First-principles data

When B2 Ca1 F8 (space group C2/c, No. 15) is calculated with r2SCAN, the electron density-of-states effective mass is 0.71 m_e, the electron effective density of states (Nc) at 300 K is 1.5e+19 per cm³, the ΔE to next CB is 0.53 eV, the valence-band hole effective mass is 29 m_e, the m_dh* is 24 m_e and the effective valence band density of states (300 K) is 3e+21 per cm³. We ran r2SCAN+rVV10 on a Th2N2Te (102)/Ba2NF (10-14) junction and found that its ideal work of separation (W_sep) is 1.12 J/m2, its minimum interfacial distance is 2.34 Å and its interface dipole is 1.67 eV. When rhombohedral InSe (0001) on cubic ZrO2 (111) is calculated with r2SCAN+rVV10 with HSE06 band edges, the valence band step from ZrO2 to InSe is 2.09 eV and the conduction band step from ZrO2 to InSe is -1.78 eV. We ran r2SCAN on the Pt-Au-In compound PtAuIn4 (space group P4/mmm, No. 123) and found that its interband ε_2 at 0.5 eV is 39, its interband ε_2 at 0.75 eV is 27, its interband ε_2 at 1 eV is 21, its interband ε_2 at 1.25 eV is 15, its interband ε_2 at 1.5 eV is 10 and its interband ε_2 at 2 eV is 9.3. We ran r2SCAN on the calcium bismuth zirconium oxide Ca2BiZrO6 (space group R3, No. 146) and found that its first moment of the normalized phonon density of states is 292 cm^-1, its θ_D (from mean phonon frequency) is 560 K, its largest gap in the phonon spectrum is 63 cm^-1, its zero-point energy (ZPE) is 54.3 meV atom⁻¹ and its specific heat capacity at constant volume c_V (T = 298 K) is 0.436 J/g·K. We ran r2SCAN on the Ca-Pd-Pt-Al compound Ca2PdPt3Al4 (space group P-4m2, No. 115) and found that its worst-axis resistivity scaling figure of merit ρ_0 × λ is 25.2 ×10⁻¹⁶ Ω m². When RuPb2 (space group I4/mcm) (at 6 GPa) is calculated with r2SCAN, the volumetric strain is -5.025 %. When electrons as charge carriers in Cu1 Ga1 Se1 Te1 (space group Cc, No. 9) is calculated with HSE06 with spin–orbit coupling, the peak relaxation-time-normalized power factor at 300 K with S at least 100 μV K⁻¹ in absolute value is 1.3 ×10¹⁰ W/(m K² s) and the peak relaxation-time-normalized power factor at 600 K with S at least 100 μV K⁻¹ in absolute value is 10 ×10¹⁰ W/(m K² s). We ran a thermal average over PBEsol's bands (fitted to HSE06's, with spin-orbit coupling) on zinc-blende MgTe and found that its m*_h,cond (HSE06 bands) is 0.901 m_e. When 1L-BiOCl on a HfTe2 electrode is calculated with r2SCAN+rVV10 with HSE06 band edges (remark: this method failed a lab check: a barrier's change between two contacts, against spectra), the Schottky barrier height for holes is 3.34 eV. We ran r2SCAN on the Au-In-Bi compound Au2In2Bi (space group Cmc2_1, No. 36) and found that its lightness (L*) is 90, its a* (CIELAB colour) is 0.00, its b* value is 1 and its chroma in the CIE L*a*b* colour space is 1. When BiNiV2O8 (space group P-3m1) is calculated with r2SCAN+U, the convex hull distance ΔE_hull is 142 meV atom⁻¹, the mass density is 4.99 g/cm³ and the E_form (SOC) is -1.749 eV per atom. We ran r2SCAN on perovskite ThTaN3 and found that its nitrogen 2p occupation number per atom is 4.1 and its nitrogen 2p band centre (filled states only, valence band top at zero) is -3.08 eV. When MgZn2N2 (space group P-3m1) is calculated with r2SCAN, the mass density is 5.60 g/cm³, the E_compound − E_competing phases is 30 meV atom⁻¹ and the cohesive energy (E_coh) is 3.17 eV per atom. When Na4 O5 Te1 (space group I4, No. 79) is calculated with mBJ, the calculated minimum direct band gap is 4.370 eV. We ran r2SCAN+rVV10 on Br4 Cl3 S1 Ta3 (space group P3m1, No. 156) and found that its abs(C_Q) for S is 2.07 MHz, its S NQR frequency ν_NQR (highest line) is 1.03 MHz, its principal EFG component V_zz at the Cl site is -6.35 ×10²¹ V/m², its Cl quadrupolar asymmetry parameter η_Q is 0.33, its abs(C_Q) for Cl is 12.5 MHz and its Cl NQR frequency ν_NQR (highest line) is 6.39 MHz.